Calculated properties

vdW-DF-C09 run on Sr₂Ca₂SO₃ (Imm2) finished: unit-cell volume = 286.3 Å³, number of formula units Z = 2
BEEF-vdW run on TiNi₄Ga (C2/m) finished: unit cell volume = 146.8 Å³, number of formula units Z = 2